First-principles data

| Crystal | Symmetry | Functional | Result |
|---|---|---|---|
| hexagonal TiPtP | P$\bar{6}$2m, no. 189 | r²SCAN | mean Bader charge on titanium atoms 1.49 e; mean Bader charge on platinum atoms -0.84 e; mean Bader charge on phosphorus atoms -0.66 e |
| Na3CePa2Se6 | C2/m | r2SCAN+rVV10 | mean Bader charge on sodium atoms 0.86 e; mean Bader charge on cerium atoms 1.69 e; mean Bader charge on protactinium atoms 1.90 e; mean Bader charge on selenium atoms -1.35 e |
| tetragonal NaAg$_{2}$BiO$_{4}$ | P4/nmm, no. 129 | r²SCAN | mean Bader charge on sodium atoms 0.88 e; mean Bader charge on silver atoms 0.88 e; mean Bader charge on bismuth atoms 1.75 e; mean Bader charge on oxygen atoms -1.10 e |
| rhombohedral CsSmSe$_{2}$ | R$\bar{3}$m, no. 166 | r2SCAN+rVV10 | mean Bader charge on cesium atoms 0.77 e; mean Bader charge on samarium atoms 1.89 e; mean Bader charge on selenium atoms -1.33 e |
| Cr2Pd2C | R-3m | r²SCAN | mean Bader charge on chromium atoms 1.10 e; mean Bader charge on palladium atoms -0.34 e; mean Bader charge on carbon atoms -1.52 e |
| monoclinic WNiPd$_{4}$ | C2/c, no. 15 | r²SCAN | mean Bader charge on tungsten atoms 1.08 e; mean Bader charge on nickel atoms 0.14 e; mean Bader charge on palladium atoms -0.31 e |
| monoclinic Y$_{4}$BiAsTe$_{2}$ | P2/m, no. 10 | r2SCAN+rVV10 | mean Bader charge on yttrium atoms 1.70 e; mean Bader charge on bismuth atoms -1.78 e; mean Bader charge on arsenic atoms -2.05 e; mean Bader charge on tellurium atoms -1.49 e |
| tetragonal ordered SrIr$_{2}$In$_{0.5}$Ga$_{1.5}$ | P$\bar{4}$m2, no. 115 | r²SCAN | mean Bader charge on strontium atoms 1.42 e; mean Bader charge on iridium atoms -1.19 e; mean Bader charge on indium atoms 0.58 e; mean Bader charge on gallium atoms 0.45 e |
| orthorhombic SrY$_{2}$AgAu$_{2}$In$_{3}$ | Amm2, no. 38 | r²SCAN | mean Bader charge on strontium atoms 1.34 e; mean Bader charge on yttrium atoms 1.72 e; mean Bader charge on silver atoms -0.86 e; mean Bader charge on gold atoms -1.62 e; mean Bader charge on indium atoms -0.22 e |
| monoclinic Y$_{4}$Pt$_{5}$Zn | C2/m, no. 12 | r²SCAN | mean Bader charge on yttrium atoms 1.77 e; mean Bader charge on platinum atoms -1.48 e; mean Bader charge on zinc atoms 0.30 e |
| GdOBr | P4/nmm | r2SCAN+rVV10 | mean Bader charge on gadolinium atoms 2.10 e; mean Bader charge on oxygen atoms -1.35 e; mean Bader charge on bromine atoms -0.75 e |
| rhombohedral SrIrF$_{6}$ | R$\bar{3}$, no. 148 | r²SCAN | mean Bader charge on strontium atoms 1.77 e; mean Bader charge on iridium atoms 2.19 e; mean Bader charge on fluorine atoms -0.66 e |
| tetragonal VGa$_{2}$Al | I$\bar{4}$m2, no. 119 | r²SCAN | mean Bader charge on vanadium atoms 0.59 e; mean Bader charge on gallium atoms -0.79 e; mean Bader charge on aluminum atoms 1.00 e |
| NaV5Se8 | Cm | r²SCAN | mean Bader charge on sodium atoms 0.89 e; mean Bader charge on vanadium atoms 1.37 e; mean Bader charge on selenium atoms -0.97 e |
| rhombohedral Zr$_{2}$SbSe$_{2}$ | R$\bar{3}$m, no. 166 | r2SCAN+rVV10 | mean Bader charge on zirconium atoms 1.77 e; mean Bader charge on antimony atoms -1.46 e; mean Bader charge on selenium atoms -1.04 e |
| Hf2AuZn2 | P4/mbm | r²SCAN | mean Bader charge on hafnium atoms 1.50 e; mean Bader charge on gold atoms -1.47 e; mean Bader charge on zinc atoms -0.76 e |
| tetragonal NiPdP | P4/nmm, no. 129 | r²SCAN | mean Bader charge on nickel atoms 0.19 e; mean Bader charge on palladium atoms 0.07 e; mean Bader charge on phosphorus atoms -0.25 e |
| tetragonal SrFe$_{4}$Al$_{8}$ | I4/mmm, no. 139 | r²SCAN | mean Bader charge on strontium atoms 1.20 e; mean Bader charge on iron atoms -1.42 e; mean Bader charge on aluminum atoms 0.56 e |
| tetragonal CdIn$_{2}$Se$_{4}$ | I$\bar{4}$2m, no. 121 | r2SCAN+rVV10 | mean Bader charge on cadmium atoms 0.77 e; mean Bader charge on indium atoms 1.12 e; mean Bader charge on selenium atoms -0.75 e |
| orthorhombic BaAc$_{2}$H$_{8}$ | Immm, no. 71 | r²SCAN | mean Bader charge on barium atoms 1.43 e; mean Bader charge on actinium atoms 2.02 e; mean Bader charge on hydrogen atoms -0.68 e |
| triclinic Pt(NH$_{3}$)$_{2}$Cl$_{2}$ | P$\bar{1}$, no. 2 | r2SCAN+rVV10 | mean Bader charge on platinum atoms 0.66 e; mean Bader charge on nitrogen atoms -1.08 e; mean Bader charge on hydrogen atoms 0.44 e; mean Bader charge on chlorine atoms -0.58 e |
| monoclinic PHF$_{4}$ | P2$_{1}$/c, no. 14 | r2SCAN+rVV10 | mean Bader charge on phosphorus atoms 3.72 e; mean Bader charge on hydrogen atoms -0.47 e; mean Bader charge on fluorine atoms -0.81 e |
| hexagonal Ti$_{3}$Ir$_{2}$In$_{3}$ | P$\bar{6}$2m, no. 189 | r²SCAN | mean Bader charge on titanium atoms 1.42 e; mean Bader charge on iridium atoms -1.81 e; mean Bader charge on indium atoms -0.21 e |
| tetragonal Ti$_{2}$Rh$_{9}$Cu | P4/mmm, no. 123 | r²SCAN | mean Bader charge on titanium atoms 1.57 e; mean Bader charge on rhodium atoms -0.38 e; mean Bader charge on copper atoms 0.26 e |
| tetragonal Ta$_{2}$WBe$_{2}$ | P4/mbm, no. 127 | r²SCAN | mean Bader charge on tantalum atoms 0.66 e; mean Bader charge on tungsten atoms -1.22 e; mean Bader charge on beryllium atoms 0.36 e |
| hexagonal Y$_{5}$Si$_{3}$C | P6$_{3}$/mcm, no. 193 | r²SCAN | mean Bader charge on yttrium atoms 1.65 e; mean Bader charge on silicon atoms -2.05 e; mean Bader charge on carbon atoms -2.12 e |
| Th2Mn2Si2C | C2/m | r²SCAN | mean Bader charge on thorium atoms 1.74 e; mean Bader charge on manganese atoms 0.41 e; mean Bader charge on silicon atoms -1.25 e; mean Bader charge on carbon atoms -1.79 e |
| triclinic C$_{11}$H$_{15}$ClN$_{4}$O$_{2}$ | P$\bar{1}$, no. 2 | r2SCAN+rVV10 | mean Bader charge on carbon atoms 0.38 e; mean Bader charge on hydrogen atoms 0.03 e; mean Bader charge on oxygen atoms -0.50 e; mean Bader charge on nitrogen atoms -0.87 e; mean Bader charge on chlorine atoms -0.18 e |
| cubic Cs$_{3}$SbSe$_{3}$ | P2$_{1}$3, no. 198 | r2SCAN+rVV10 | mean Bader charge on cesium atoms 0.78 e; mean Bader charge on antimony atoms 0.78 e; mean Bader charge on selenium atoms -1.04 e |
| CaV2TeO8 | C2/m | r²SCAN | mean Bader charge on calcium atoms 1.67 e; mean Bader charge on vanadium atoms 2.25 e; mean Bader charge on tellurium atoms 2.54 e; mean Bader charge on oxygen atoms -1.09 e |
| triclinic Rb$_{2}$Cu$_{3}$FeF$_{12}$ | P1, no. 1 | r2SCAN+U | mean Bader charge on rubidium atoms 0.94 e; mean Bader charge on copper atoms 1.58 e; mean Bader charge on iron atoms 2.15 e; mean Bader charge on fluorine atoms -0.73 e |
| monoclinic NH$_{4}$GdP$_{4}$O$_{12}$ | C2/c, no. 15 | r²SCAN | mean Bader charge on nitrogen atoms -1.18 e; mean Bader charge on hydrogen atoms 0.51 e; mean Bader charge on gadolinium atoms 2.37 e; mean Bader charge on phosphorus atoms 3.88 e; mean Bader charge on oxygen atoms -1.56 e |